* Co$_{3}$NiCu$_{2}$In$_{2}$ (Fmmm): PET-OMat-S (machine-learned potential) E$_{f}$ 0.1 eV/atom
* Sc$_{4}$SiTe$_{2}$S (P2/m): DFT (r2SCAN) bulk modulus K 77 GPa
* In$_{2}$VO$_{5}$ (Pna2$_{1}$): r2SCAN+U avg. Bader vol. (In) 12.0 Å³, avg. Bader vol. (V) 7.0 Å³, avg. Bader vol. (O) 12.6 Å³
* K$_{3}$NbSe$_{4}$ (Pnma), N$_{\mathrm{Se}}$, Wyckoff 4c, x = 0.19, y = 0.25, z = 0.76: r2SCAN+rVV10 with HSE06 band edges (remark: further charges may be stable) zero-phonon line (ZPL) for electron capture at q = 0 1.72 eV, E$_{rel}$ (e⁻ capture at q = 0) 0.38 eV, avg. phonon energy (e⁻ capture at q = 0) 21 meV, Huang–Rhys factor S (lower bound, electron capture, q = 0) 17.7, classical CC-diagram barrier to nonradiative electron trapping by a defect of charge 0 1.19 eV, free-to-bound emission peak (radiative electron capture, initial q = 0) 1.34 eV
* C$_{2}$H$_{5}$KN$_{3}$O$_{4}$PS (P$\bar{1}$), electrons in the conduction band: r2SCAN with spin–orbit coupling peak thermoelectric power factor per relaxation time at 300 K 6.5 ×10¹⁰ W/(m K² s), peak thermoelectric power factor per relaxation time at 600 K 7.6 ×10¹⁰ W/(m K² s), peak thermoelectric power factor per relaxation time at 900 K 7.0 ×10¹⁰ W/(m K² s)
* amorphous gallium indium zinc oxide (In/(Ga+In+Zn) = 0.27, Zn/(Ga+In+Zn) = 0.08): r2SCAN+rVV10 (remark: a learned potential made the glass) mass per unit volume 5.823 g/cm3, tensile modulus 111.222 GPa, average cation coordination number 4.915, bond length (mean) 1.989 angstrom, formation energy -1.916 eV/atom
* Mn$_{6}$CoRu (Cmmm): DFT (r2SCAN) G 75.9 GPa, tensile modulus 187 GPa, Poisson ratio (ν) 0.23, crystal density 7.55 g/cm3, K 117 GPa, A^U 1.8
* ScRu6Al5 (Immm): DFT (r2SCAN) (ρλ)_max (worst transport axis) 9.65 ×10⁻¹⁶ Ω m²